EuZrAs2 (space group R-3m) / r2SCAN meta-GGA / permittivity at 633 nm (ε1) 6.6 / permittivity at 633 nm (ε2) 13
orthorhombic LaPt$_{2}$Ga (space group Pnma) / r2SCAN meta-GGA / colour CIELAB (L*) 79 / colour CIELAB (a*) -1 / colour CIELAB (b*) 4 / colour CIELAB (C*) 4
Mg2CrF6 (space group P42/mnm) / r2SCAN+U / quadrupole coupling size (Cr) 42.2 MHz / highest NQR line (Cr) 21.2 MHz
Cr3O8 (space group Pnnm) / HSE06 hybrid DFT / sizes of the largest moments within atomic spheres (Cr) 1.67 μB